DFT results

r2SCAN meta-GGA predicts that trigonal MgZnPbAs2 in No. 156 has a dNN(Zn–As) of 2.59 Å, a dNN(Mg–As) of 2.62 Å and a dNN(Pb–As) of 3.11 Å.
r²SCAN+rVV10 predicts that K3PuSb2Te6 in C2/m has a dNN(Sb–Te) of 3.09 Å, a dNN(Pu–Te) of 3.15 Å and a dNN(K–Te) of 3.46 Å.
r²SCAN+U gives BaSr3Cu8(BO3)8 in P222 a dNN(B–O) of 1.37 Å, a dNN(Cu–O) of 1.93 Å, a dNN(Sr–O) of 2.59 Å and a dNN(Ba–O) of 2.71 Å.
r2SCAN meta-GGA gives tetragonal Pt2Cu5Au in No. 139 a dNN(Cu–Au) of 2.63 Å, a first-neighbor distance r(Cu–Cu) of 2.63 Å and a dNN(Pt–Cu) of 2.63 Å.
r2SCAN meta-GGA gives tetragonal V4W3Fe in No. 123 a dNN(V–Fe) of 2.59 Å and a dNN(V–W) of 2.64 Å.
r2SCAN meta-GGA gives CrTiO4(SO4) in P1 a dNN(S–O) of 1.42 Å, a dNN(Cr–O) of 1.55 Å and a dNN(Ti–O) of 1.87 Å.
r2SCAN meta-GGA gives tetragonal Pd4Pt15Ag in No. 123 a dNN(Pd–Pt) of 2.78 Å, a dNN(Pt–Ag) of 2.78 Å and a first-neighbor distance r(Pt–Pt) of 2.78 Å.
r2SCAN meta-GGA predicts that orthorhombic Fe2Ni in No. 63 has a dNN(Fe–Ni) of 2.44 Å.
r2SCAN meta-GGA predicts that rhombohedral Y3InO6 in No. 148 has a dNN(In–O) of 2.16 Å and a dNN(Y–O) of 2.22 Å.
r2SCAN meta-GGA predicts that rhombohedral Pd2AgAu in No. 160 has a first-neighbor distance r(Pd–Pd) of 2.77 Å, a dNN(Pd–Ag) of 2.81 Å and a first-neighbor distance r(Au–Au) of 2.83 Å.
r²SCAN+U predicts that monoclinic Cr6(P3O10)(P2O7)2 in No. 11 has a dNN(P–O) of 1.49 Å and a dNN(Cr–O) of 1.97 Å.
r2SCAN meta-GGA gives Ca2VO4Cl in Pbcm a dNN(V–O) of 1.70 Å, a dNN(Ca–O) of 2.34 Å and a dNN(Ca–Cl) of 2.83 Å.
r2SCAN meta-GGA gives tetragonal LaAuIn6 in No. 123 a first-neighbor distance r(In–In) of 2.69 Å, a dNN(Au–In) of 2.87 Å and a dNN(La–In) of 3.72 Å.
r2SCAN meta-GGA gives Pd6Sb2Se in P-62m a dNN(Pd–Sb) of 2.64 Å and a dNN(Pd–Se) of 2.66 Å.
r2SCAN meta-GGA predicts that monoclinic Na2InTiS4 in No. 10 has a dNN(Ti–S) of 2.54 Å, a dNN(In–S) of 2.61 Å and a dNN(Na–S) of 2.82 Å.
r2SCAN meta-GGA predicts that monoclinic La3YCo in No. 12 has a dNN(La–Co) of 2.48 Å and a dNN(Y–Co) of 2.90 Å.
r2SCAN meta-GGA gives MgAl2Si2 in P-3m1 a dNN(Al–Si) of 2.48 Å and a dNN(Mg–Si) of 2.86 Å.
r²SCAN+U gives orthorhombic Rb5NpF9 in No. 36 a dNN(Np–F) of 2.24 Å and a dNN(Rb–F) of 2.72 Å.
r²SCAN+rVV10 gives monoclinic Tl2ZrS3 in No. 11 a dNN(Zr–S) of 2.47 Å and a dNN(Tl–S) of 2.97 Å.
r²SCAN+rVV10 gives monoclinic Rb3Tm2BiS6 in No. 12 a dNN(Tm–S) of 2.72 Å, a dNN(Bi–S) of 2.83 Å and a dNN(Rb–S) of 3.24 Å.
r2SCAN meta-GGA gives tetragonal Ni8Ir in No. 139 a first-neighbor distance r(Ni–Ni) of 2.45 Å and a dNN(Ni–Ir) of 2.51 Å.
r2SCAN meta-GGA predicts that tetragonal lead zirconate in No. 140 has a dNN(Zr–O) of 2.10 Å and a dNN(Pb–O) of 2.64 Å.
r2SCAN meta-GGA gives orthorhombic Ca3Cu7Ge4 in No. 44 a dNN(Cu–Ge) of 2.46 Å, a first-neighbor distance r(Cu–Cu) of 2.48 Å and a dNN(Ca–Cu) of 2.83 Å.
r2SCAN meta-GGA gives monoclinic Sc5Se2 in No. 15 a dNN(Sc–Se) of 2.69 Å.